DFT results

Task: estimate the spin-polarised G₀W₀@HSE06 result for mercury nickel oxide (HgNi3O4) (R-3m, no. 166).
Answer: onset of empty d states above E_C in HSE06-based G0W0 3.40 eV